Simulation summary

compound  space group  functional  specific heat at 300 K [J/(g K)]
monoclinic ScNiSr₃O₆  C2/c, monoclinic  r2SCAN+U  0.499
2H-AlCuO₂  -  r2SCAN  0.580